{"compound": "monoclinic Sn2Mg2As3P", "space_group": "No. 5", "method": "r²SCAN+SOC", "undoped conductivity over relaxation time (best conducting, 600 K) [×10¹⁸ per Ω m s]": 4.5e-05, "undoped conductivity over relaxation time (best conducting, 900 K) [×10¹⁸ per Ω m s]": 0.0038, "undoped conductivity over relaxation time (second, 600 K) [×10¹⁸ per Ω m s]": 3.9e-05, "undoped conductivity over relaxation time (second, 900 K) [×10¹⁸ per Ω m s]": 0.0034, "undoped conductivity over relaxation time (third, 600 K) [×10¹⁸ per Ω m s]": 3.6e-05, "undoped conductivity over relaxation time (third, 900 K) [×10¹⁸ per Ω m s]": 0.0031}
{"compound": "monoclinic Bi5LaO9", "space_group": "No. 8", "method": "r²SCAN+SOC", "undoped conductivity over relaxation time (best conducting, 900 K) [×10¹⁸ per Ω m s]": 0.00088, "undoped conductivity over relaxation time (second, 900 K) [×10¹⁸ per Ω m s]": 0.00055, "undoped conductivity over relaxation time (third, 900 K) [×10¹⁸ per Ω m s]": 2.9e-05}
{"compound": "MoSi2-type Al2Os", "method": "HSE06+SOC", "undoped conductivity over relaxation time (a, 600 K) [×10¹⁸ per Ω m s]": 0.00037, "undoped conductivity over relaxation time (a, 900 K) [×10¹⁸ per Ω m s]": 0.022, "undoped conductivity over relaxation time (c, 600 K) [×10¹⁸ per Ω m s]": 0.00076, "undoped conductivity over relaxation time (c, 900 K) [×10¹⁸ per Ω m s]": 0.045}
{"compound": "rhombohedral AuOF", "space_group": "No. 148", "method": "r²SCAN+SOC", "remark": "The holes are so heavy that they may hop rather than move in bands, which the calculation assumes", "undoped conductivity over relaxation time (a, 900 K) [×10¹⁸ per Ω m s]": 8.3e-05, "undoped conductivity over relaxation time (c, 900 K) [×10¹⁸ per Ω m s]": 0.00012}
{"compound": "monoclinic In2S5", "space_group": "No. 9", "method": "r²SCAN+SOC", "undoped conductivity over relaxation time (900 K) [×10¹⁸ per Ω m s]": 0.0011}
{"compound": "orthorhombic InBiS3", "space_group": "No. 62", "method": "r²SCAN+SOC", "undoped conductivity over relaxation time (900 K) [×10¹⁸ per Ω m s]": 0.0015}
{"compound": "LaCuSe2", "space_group": "P21/c", "method": "r²SCAN+SOC", "undoped conductivity over relaxation time (best conducting, 600 K) [×10¹⁸ per Ω m s]": 6.5e-05, "undoped conductivity over relaxation time (best conducting, 900 K) [×10¹⁸ per Ω m s]": 0.0047, "undoped conductivity over relaxation time (second, 600 K) [×10¹⁸ per Ω m s]": 3.6e-05, "undoped conductivity over relaxation time (second, 900 K) [×10¹⁸ per Ω m s]": 0.0034, "undoped conductivity over relaxation time (third, 600 K) [×10¹⁸ per Ω m s]": 2e-05, "undoped conductivity over relaxation time (third, 900 K) [×10¹⁸ per Ω m s]": 0.0018}
{"compound": "monoclinic Ba3Si2As4", "space_group": "No. 15", "method": "HSE06+SOC", "undoped conductivity over relaxation time (best conducting, 900 K) [×10¹⁸ per Ω m s]": 0.0044, "undoped conductivity over relaxation time (second, 900 K) [×10¹⁸ per Ω m s]": 0.0041, "undoped conductivity over relaxation time (third, 900 K) [×10¹⁸ per Ω m s]": 0.0017}
{"compound": "trigonal Zn2Ba2O2TeSe", "space_group": "No. 156", "method": "HSE06+SOC", "undoped conductivity over relaxation time (a, 900 K) [×10¹⁸ per Ω m s]": 0.00024, "undoped conductivity over relaxation time (c, 900 K) [×10¹⁸ per Ω m s]": 1.2e-05}
{"compound": "monoclinic OsGe2", "space_group": "No. 12", "method": "r²SCAN+SOC", "remark": "The undoped crystal's own electrons and holes change the coefficient by 10 μV/K or more up to 10²⁰ per cm³ at 300 K, up to 10²⁰ at 600 K and up to 10²¹ at 900 K, and the second set's often at heavier doping and lower temperature too. Those values hang on the overlap, and on giving electrons and holes the same relaxation time. HSE06 gives these bands a gap of 0.22 eV", "undoped conductivity over relaxation time (best conducting, 300 K) [×10¹⁸ per Ω m s]": 17, "undoped conductivity over relaxation time (best conducting, 600 K) [×10¹⁸ per Ω m s]": 28, "undoped conductivity over relaxation time (best conducting, 900 K) [×10¹⁸ per Ω m s]": 42, "undoped conductivity over relaxation time (second, 300 K) [×10¹⁸ per Ω m s]": 5.9, "undoped conductivity over relaxation time (second, 600 K) [×10¹⁸ per Ω m s]": 11, "undoped conductivity over relaxation time (second, 900 K) [×10¹⁸ per Ω m s]": 17}
{"compound": "SrSn2As2", "space_group": "R-3m", "method": "r²SCAN+SOC", "remark": "The undoped crystal's own electrons and holes change the coefficient by 10 μV/K or more up to 10¹⁹ per cm³ at 300 K, up to 10²⁰ at 600 K and up to 10²⁰ at 900 K, and the second set's often at heavier doping and lower temperature too. Those values, of which some even have their sign reversed, hang on the gap, and on giving electrons and holes the same relaxation time. r2SCAN usually makes a gap too narrow. HSE06 gives these bands a gap of 0.03 eV", "undoped conductivity over relaxation time (a, 300 K) [×10¹⁸ per Ω m s]": 0.93, "undoped conductivity over relaxation time (a, 600 K) [×10¹⁸ per Ω m s]": 4.8, "undoped conductivity over relaxation time (a, 900 K) [×10¹⁸ per Ω m s]": 11, "undoped conductivity over relaxation time (c, 300 K) [×10¹⁸ per Ω m s]": 0.44, "undoped conductivity over relaxation time (c, 600 K) [×10¹⁸ per Ω m s]": 2.1, "undoped conductivity over relaxation time (c, 900 K) [×10¹⁸ per Ω m s]": 4.7}
{"compound": "tetragonal Cd2TeS", "space_group": "No. 115", "method": "r²SCAN+SOC", "remark": "The undoped crystal's own electrons and holes change the coefficient by 10 μV/K or more up to 10¹⁸ per cm³ at 900 K, and the second set's often at heavier doping and lower temperature too. Those values hang on the gap, and on giving electrons and holes the same relaxation time. r2SCAN usually makes a gap too narrow. HSE06 gives these bands a gap of 1.15 eV", "undoped conductivity over relaxation time (a, 600 K) [×10¹⁸ per Ω m s]": 0.0015, "undoped conductivity over relaxation time (a, 900 K) [×10¹⁸ per Ω m s]": 0.037, "undoped conductivity over relaxation time (c, 600 K) [×10¹⁸ per Ω m s]": 0.0014, "undoped conductivity over relaxation time (c, 900 K) [×10¹⁸ per Ω m s]": 0.036}
{"compound": "rhombohedral BiAlCdTe", "space_group": "No. 160", "method": "r²SCAN+SOC", "remark": "The undoped crystal's own electrons and holes change the coefficient by 10 μV/K or more up to 10¹⁸ per cm³ at 300 K, up to 10¹⁹ at 600 K and up to 10¹⁹ at 900 K, and the second set's often at heavier doping and lower temperature too. Those values, of which some even have their sign reversed, hang on the gap, and on giving electrons and holes the same relaxation time. r2SCAN can close a real gap. HSE06 gives these bands a gap of 0.08 eV", "undoped conductivity over relaxation time (a, 300 K) [×10¹⁸ per Ω m s]": 0.43, "undoped conductivity over relaxation time (a, 600 K) [×10¹⁸ per Ω m s]": 1.1, "undoped conductivity over relaxation time (a, 900 K) [×10¹⁸ per Ω m s]": 2.0, "undoped conductivity over relaxation time (c, 300 K) [×10¹⁸ per Ω m s]": 0.11, "undoped conductivity over relaxation time (c, 600 K) [×10¹⁸ per Ω m s]": 0.35, "undoped conductivity over relaxation time (c, 900 K) [×10¹⁸ per Ω m s]": 0.70}
{"compound": "tetragonal Rh2SrGe2", "space_group": "No. 139", "method": "r²SCAN+SOC", "remark": "The undoped crystal's own electrons and holes change the coefficient by 10 μV/K or more up to 10²¹ per cm³ at 300 K, up to 10²¹ at 600 K and up to 10²¹ at 900 K, and the second set's often at heavier doping and lower temperature too. Those values, of which some even have their sign reversed, hang on the overlap, and on giving electrons and holes the same relaxation time", "undoped conductivity over relaxation time (a, 300 K) [×10¹⁸ per Ω m s]": 260, "undoped conductivity over relaxation time (a, 600 K) [×10¹⁸ per Ω m s]": 260, "undoped conductivity over relaxation time (a, 900 K) [×10¹⁸ per Ω m s]": 250, "undoped conductivity over relaxation time (c, 300 K) [×10¹⁸ per Ω m s]": 490, "undoped conductivity over relaxation time (c, 600 K) [×10¹⁸ per Ω m s]": 490, "undoped conductivity over relaxation time (c, 900 K) [×10¹⁸ per Ω m s]": 490}
{"compound": "hexagonal Al3ScC3", "space_group": "No. 194", "method": "HSE06+SOC", "undoped conductivity over relaxation time (a, 600 K) [×10¹⁸ per Ω m s]": 0.0043, "undoped conductivity over relaxation time (a, 900 K) [×10¹⁸ per Ω m s]": 0.089, "undoped conductivity over relaxation time (c, 600 K) [×10¹⁸ per Ω m s]": 0.0076, "undoped conductivity over relaxation time (c, 900 K) [×10¹⁸ per Ω m s]": 0.14}
{"compound": "orthorhombic PdAg2O2", "space_group": "No. 71", "method": "r²SCAN+SOC", "remark": "The undoped crystal's own electrons and holes change the coefficient by 10 μV/K or more up to 10¹⁸ per cm³ at 300 K, up to 10²⁰ at 600 K and up to 10²⁰ at 900 K, and the second set's often at heavier doping and lower temperature too. Those values, of which some even have their sign reversed, hang on the gap, and on giving electrons and holes the same relaxation time. r2SCAN usually makes a gap too narrow. HSE06 gives these bands a gap of 1.10 eV", "undoped conductivity over relaxation time (a, 300 K) [×10¹⁸ per Ω m s]": 0.040, "undoped conductivity over relaxation time (a, 600 K) [×10¹⁸ per Ω m s]": 1.2, "undoped conductivity over relaxation time (a, 900 K) [×10¹⁸ per Ω m s]": 4.8, "undoped conductivity over relaxation time (b, 300 K) [×10¹⁸ per Ω m s]": 0.025, "undoped conductivity over relaxation time (b, 600 K) [×10¹⁸ per Ω m s]": 0.85, "undoped conductivity over relaxation time (b, 900 K) [×10¹⁸ per Ω m s]": 3.7}
{"compound": "Bi2O2S", "space_group": "P-3m1", "method": "r²SCAN+SOC", "undoped conductivity over relaxation time (a, 900 K) [×10¹⁸ per Ω m s]": 0.0017, "undoped conductivity over relaxation time (c, 900 K) [×10¹⁸ per Ω m s]": 0.0018}
{"compound": "layered LiRhO2", "space_group": "R-3m", "method": "r²SCAN+SOC", "undoped conductivity over relaxation time (a, 900 K) [×10¹⁸ per Ω m s]": 0.00045, "undoped conductivity over relaxation time (c, 900 K) [×10¹⁸ per Ω m s]": 0.00031}
{"compound": "hexagonal Ni3Cs2S4", "space_group": "No. 194", "method": "r²SCAN+SOC", "remark": "The undoped crystal's own electrons and holes change the coefficient by 10 μV/K or more up to 10¹⁹ per cm³ at 900 K, and the second set's often at heavier doping and lower temperature too. Those values, of which some even have their sign reversed, hang on the gap, and on giving electrons and holes the same relaxation time. r2SCAN usually makes a gap too narrow", "undoped conductivity over relaxation time (a, 600 K) [×10¹⁸ per Ω m s]": 0.00063, "undoped conductivity over relaxation time (a, 900 K) [×10¹⁸ per Ω m s]": 0.034}
{"compound": "monoclinic Sr3Si2P4", "space_group": "No. 15", "method": "r²SCAN+SOC", "remark": "The undoped crystal's own electrons and holes change the coefficient by 10 μV/K or more up to 10¹⁸ per cm³ at 900 K, and the second set's often at heavier doping and lower temperature too. Those values hang on the gap, and on giving electrons and holes the same relaxation time. r2SCAN usually makes a gap too narrow. HSE06 gives these bands a gap of 1.56 eV", "undoped conductivity over relaxation time (best conducting, 600 K) [×10¹⁸ per Ω m s]": 0.00012, "undoped conductivity over relaxation time (best conducting, 900 K) [×10¹⁸ per Ω m s]": 0.010, "undoped conductivity over relaxation time (second, 600 K) [×10¹⁸ per Ω m s]": 0.00010, "undoped conductivity over relaxation time (second, 900 K) [×10¹⁸ per Ω m s]": 0.0084, "undoped conductivity over relaxation time (third, 600 K) [×10¹⁸ per Ω m s]": 2.4e-05, "undoped conductivity over relaxation time (third, 900 K) [×10¹⁸ per Ω m s]": 0.0026}
{"compound": "trigonal MoW3Se6S2", "space_group": "No. 156", "method": "HSE06+SOC", "undoped conductivity over relaxation time (600 K) [×10¹⁸ per Ω m s]": 0.0029, "undoped conductivity over relaxation time (900 K) [×10¹⁸ per Ω m s]": 0.058}
{"compound": "monoclinic ZnBa2AsN", "space_group": "No. 11", "method": "r²SCAN+SOC", "remark": "The undoped crystal's own electrons and holes change the coefficient by 10 μV/K or more up to 10¹⁸ per cm³ at 900 K, and the second set's often at heavier doping and lower temperature too. Those values hang on the gap, and on giving electrons and holes the same relaxation time. r2SCAN usually makes a gap too narrow. HSE06 gives these bands a gap of 1.31 eV", "undoped conductivity over relaxation time (600 K) [×10¹⁸ per Ω m s]": 0.0028, "undoped conductivity over relaxation time (900 K) [×10¹⁸ per Ω m s]": 0.080}
{"compound": "monoclinic AsP3", "space_group": "No. 8", "method": "r²SCAN+SOC", "remark": "The undoped crystal's own electrons and holes change the coefficient by 10 μV/K or more up to 10¹⁹ per cm³ at 300 K, up to 10²⁰ at 600 K and up to 10²⁰ at 900 K, and the second set's often at heavier doping and lower temperature too. Those values, of which some even have their sign reversed, hang on the gap, and on giving electrons and holes the same relaxation time. r2SCAN usually makes a gap too narrow. HSE06 gives these bands a gap of 0.55 eV", "undoped conductivity over relaxation time (third, 300 K) [×10¹⁸ per Ω m s]": 0.15, "undoped conductivity over relaxation time (third, 600 K) [×10¹⁸ per Ω m s]": 2.1, "undoped conductivity over relaxation time (third, 900 K) [×10¹⁸ per Ω m s]": 6.3}
{"compound": "Cd3ZnO4", "space_group": "Pmn21", "method": "HSE06+SOC", "undoped conductivity over relaxation time (a, 900 K) [×10¹⁸ per Ω m s]": 0.0028, "undoped conductivity over relaxation time (b, 900 K) [×10¹⁸ per Ω m s]": 0.0029, "undoped conductivity over relaxation time (c, 900 K) [×10¹⁸ per Ω m s]": 0.0027}
{"compound": "monoclinic AuAgBaSiTe4", "space_group": "No. 5", "method": "r²SCAN+SOC", "remark": "The undoped crystal's own electrons and holes change the coefficient by 10 μV/K or more up to 10¹⁸ per cm³ at 300 K, up to 10¹⁹ at 600 K and up to 10¹⁹ at 900 K, and the second set's often at heavier doping and lower temperature too. Those values hang on the gap, and on giving electrons and holes the same relaxation time. r2SCAN usually makes a gap too narrow. HSE06 gives these bands a gap of 0.44 eV", "undoped conductivity over relaxation time (third, 300 K) [×10¹⁸ per Ω m s]": 0.010, "undoped conductivity over relaxation time (third, 600 K) [×10¹⁸ per Ω m s]": 0.30, "undoped conductivity over relaxation time (third, 900 K) [×10¹⁸ per Ω m s]": 1.1}
{"compound": "CdIn2GeN4", "space_group": "I-42m", "method": "HSE06+SOC", "undoped conductivity over relaxation time (a, 900 K) [×10¹⁸ per Ω m s]": 0.0078, "undoped conductivity over relaxation time (c, 900 K) [×10¹⁸ per Ω m s]": 0.0085}
{"compound": "tetragonal SnAgSeF", "space_group": "No. 129", "method": "HSE06+SOC", "undoped conductivity over relaxation time (a, 900 K) [×10¹⁸ per Ω m s]": 0.0026, "undoped conductivity over relaxation time (c, 900 K) [×10¹⁸ per Ω m s]": 0.00073}
{"compound": "Li2BaSi", "space_group": "Pmmn", "method": "HSE06+SOC", "undoped conductivity over relaxation time (c, 300 K) [×10¹⁸ per Ω m s]": 5.9, "undoped conductivity over relaxation time (c, 600 K) [×10¹⁸ per Ω m s]": 8.4, "undoped conductivity over relaxation time (c, 900 K) [×10¹⁸ per Ω m s]": 11}
{"compound": "CdGa4Sb4S", "space_group": "R3m", "method": "r²SCAN+SOC", "remark": "The undoped crystal's own electrons and holes change the coefficient by 10 μV/K or more up to 10¹⁸ per cm³ at 600 K and up to 10¹⁹ at 900 K, and the second set's often at heavier doping and lower temperature too. Those values, of which some even have their sign reversed, hang on the gap, and on giving electrons and holes the same relaxation time. r2SCAN usually makes a gap too narrow. HSE06 gives these bands a gap of 0.55 eV", "undoped conductivity over relaxation time (300 K) [×10¹⁸ per Ω m s]": 0.0077, "undoped conductivity over relaxation time (600 K) [×10¹⁸ per Ω m s]": 0.16, "undoped conductivity over relaxation time (900 K) [×10¹⁸ per Ω m s]": 0.56}
{"compound": "monoclinic Ba3Si4P6", "space_group": "No. 11", "method": "HSE06+SOC", "undoped conductivity over relaxation time (600 K) [×10¹⁸ per Ω m s]": 0.00012, "undoped conductivity over relaxation time (900 K) [×10¹⁸ per Ω m s]": 0.0076}
{"compound": "monoclinic SnSr2Te2S2", "space_group": "No. 11", "method": "r²SCAN+SOC", "remark": "The undoped crystal's own electrons and holes change the coefficient by 10 μV/K or more up to 10¹⁸ per cm³ at 600 K and up to 10¹⁹ at 900 K, and the second set's often at heavier doping and lower temperature too. Those values, of which some even have their sign reversed, hang on the gap, and on giving electrons and holes the same relaxation time. r2SCAN usually makes a gap too narrow. HSE06 gives these bands a gap of 0.87 eV", "undoped conductivity over relaxation time (best conducting, 300 K) [×10¹⁸ per Ω m s]": 0.00012, "undoped conductivity over relaxation time (best conducting, 600 K) [×10¹⁸ per Ω m s]": 0.055, "undoped conductivity over relaxation time (best conducting, 900 K) [×10¹⁸ per Ω m s]": 0.57, "undoped conductivity over relaxation time (second, 300 K) [×10¹⁸ per Ω m s]": 5.4e-05, "undoped conductivity over relaxation time (second, 600 K) [×10¹⁸ per Ω m s]": 0.023, "undoped conductivity over relaxation time (second, 900 K) [×10¹⁸ per Ω m s]": 0.22}
{"compound": "Hg2SnSiAs4", "space_group": "I-4", "method": "r²SCAN+SOC", "remark": "The undoped crystal's own electrons and holes change the coefficient by 10 μV/K or more up to 10¹⁹ per cm³ at 300 K, up to 10²⁰ at 600 K and up to 10²⁰ at 900 K, and the second set's often at heavier doping and lower temperature too. Those values, of which some even have their sign reversed, hang on the gap, and on giving electrons and holes the same relaxation time. r2SCAN usually makes a gap too narrow", "undoped conductivity over relaxation time (300 K) [×10¹⁸ per Ω m s]": 0.62, "undoped conductivity over relaxation time (600 K) [×10¹⁸ per Ω m s]": 1.7, "undoped conductivity over relaxation time (900 K) [×10¹⁸ per Ω m s]": 3.1}